Computed values

formula & space group & theory & result \\
\hline
trigonal bismuth monotelluride & P-3m1 & GFN1-xTB (tight binding) & unit cell volume 371.0 Å³; number of atoms in the cell 12 \\
Cs2Sn2O3 & I213 & DFT-r2SCAN & unit cell volume (28 atoms) 731.9 Å³ \\
rhombohedral NiRuMo₂Si₂ & R3m & MACE-MPA-0 (machine-learned potential) & unit cell volume (hexagonal axes) 281.0 Å³; number of formula units Z 3; volume per atom 15.61 Å³ \\
BaPtSn3 & I4mm & DFT-HSE06 & unit cell volume (10 atoms) 269.1 Å³; volume per atom 26.91 Å³ \\
Ta3W & P2/m & DFT-PBEsol & unit cell volume 68.25 Å³; number of atoms in the cell 4; volume per atom 17.06 Å³ \\
α-Sr2VO4 & I4/mmm & DFT-PBEsol & unit cell volume 180.2 Å³; number of atoms in the cell 14; volume per atom 12.87 Å³ \\
orthorhombic OsW & Pmma & DFT-r2SCAN & unit cell volume (4 atoms) 59.92 Å³; volume per atom 14.98 Å³ \\
orthorhombic IrNi₃La₄ & Pmm2 & DFT-r2SCAN & unit cell volume (Z = 1) 184.7 Å³; volume per atom 23.09 Å³ \\
orthorhombic Fe₂MgSr & Cmcm & DFT-r2SCAN & unit cell volume (Z = 8) 781.4 Å³ \\
tetragonal Pb₂Ba₃O₇ & I4/mmm & MACE-MPA-0+D3(BJ) (machine-learned potential) & unit cell volume 413.5 Å³; number of atoms in the cell 24 \\
monoclinic GaCu₇ & P2/m & AM05 & unit cell volume 92.96 Å³; number of formula units Z 1; volume per atom 11.62 Å³ \\
FeCo2Pd3 & P4/mmm & DFT-r2SCAN & unit cell volume (Z = 3) 237.2 Å³; volume per atom 13.18 Å³ \\